Computed values

InAl₇ (R3̄m) by DFT-r2SCAN → volume of the unit cell (hexagonal axes, 24 atoms) 415.5 Å³
Nb₃B₃C (Cmcm) by DFT-r2SCAN → cell volume V (Z = 4) 293.4 Å³
Cs₂Ag₂TiTe₄ (C222) by r2SCAN+rVV10 → unit cell volume 632.9 Å³, number of formula units Z 2
Ni₂Ga₂Se₅ (P3̄m1) by rVV10 → cell volume V (Z = 1) 195.1 Å³
Y8Cu3Au3Zn2 (I4/mmm) by DFT-r2SCAN → cell volume V (Z = 2) 708.4 Å³
Cu3NiTe4 (P-43m) by TM → cell volume V (8 atoms) 177.6 Å³
ZrCrB4 (Cmmm) by DFT-PBE → volume of the conventional unit cell (Z = 4) 217.0 Å³
V₃Si (P6₃/mmc) by DFT-PBEsol → cell volume V 102.5 Å³, number of formula units Z 2
WNbRh₃Al₇ (P312) by DFT-PBE → cell volume V (12 atoms) 183.1 Å³, volume per atom 15.26 Å³
K₃YF₆ (P2₁/c) by rev-vdW-DF2 → volume of the unit cell (20 atoms) 373.0 Å³
In4GaAsSb4 (Imm2) by N12 → volume of the unit cell (20 atoms) 643.7 Å³
corundum-type V2O3 (R-3c) by RPBE → volume of the unit cell (hexagonal axes) 305.4 Å³, number of formula units Z 6
PaBO₄ (I4₁/a) by DFT-r2SCAN → unit cell volume (24 atoms) 239.5 Å³, volume per atom 9.980 Å³
Ca₂Cu₃As (R3̄m) by DFT-PBEsol → unit cell volume (hexagonal axes, Z = 3) 307.4 Å³
TiNbCo6 (P4/mmm) by DFT-r2SCAN (remark: doubtful) → unit-cell volume (Z = 1) 96.17 Å³
Rb₂H₄SeSI₂ (Pmm2) by r2SCAN+D3(BJ)-ATM → conventional cell volume 322.3 Å³, number of formula units Z 1